## zinc gallium telluride (ZnGa₂Te₄) (No. 111), holes
HSE06+SOC results
thermopower at 900 K for a doping level of 1e+18 cm⁻³: 633 μV/K
thermopower at 900 K for a doping level of 1e+19 cm⁻³: 448 μV/K
thermopower at 900 K for a doping level of 1e+20 cm⁻³: 258 μV/K
thermopower at 900 K for a doping level of 1e+21 cm⁻³: 109 μV/K

## TiO₂–Nb₂O₅–La₂O₃ glass (66.7 mol% TiO₂, 21.3 mol% Nb₂O₅, 12 mol% La₂O₃)
r2SCAN+rVV10 results
remark: a learned potential made the glass
harmonic heat capacity at 500 K: 0.605 J g⁻¹ K⁻¹
harmonic heat capacity at 600 K: 0.627 J g⁻¹ K⁻¹

## Fe₄OF₇ (No. 8)
r2SCAN+U results
iron 3d occupation number per atom: 6.0
mean energy of the filled iron 3d states measured from the valence band edge: -4.23 eV
oxygen 2p occupation number per atom: 5.2
mean energy of the filled oxygen 2p states measured from the valence band edge: -3.63 eV
fluorine 2p occupation number per atom: 5.7
mean energy of the filled fluorine 2p states measured from the valence band edge: -5.70 eV

## BiScTe3 (R3m), Sn on Bi's site
DD-RSH-CAM results
(0/-) defect level above the top of the valence band: 0.00 eV
(0/-) defect level below the bottom of the conduction band: 1.24 eV

## Ir₃ZnSr₄O₁₂ (No. 2)
r2SCAN results
ρλ product along the least favorable axis: 160 ×10⁻¹⁶ Ω m²
spin polarization of the current: -100 %

## V₂SiTe₄ (No. 14)
r2SCAN+rVV10 results
intralayer hole effective mass: 2.3 mₑ
hole density-of-states effective mass: 2.8 mₑ
effective density of states at the valence band edge at 300 K: 1.2e+20 cm^-3
separation of the two highest valence bands in the VBM spin channel: 0.00 eV
energy separation between the spin-up and spin-down valence-band maxima: 0.06 eV

## SnZn₂SiAs₄ (No. 82)
HSE06+SOC results
undoped electrical conductivity over relaxation time along the a axis at 900 K: 0.0014 ×10¹⁸ per Ω m s
undoped electrical conductivity over relaxation time along the c axis at 900 K: 0.0011 ×10¹⁸ per Ω m s

## Zn₆Mg₂Sc (No. 191)
r2SCAN results
Sc 3d PDOS at EF (states/eV/Sc atom): 1.55
Zn 3d PDOS at EF (states/eV/Zn atom): 0.011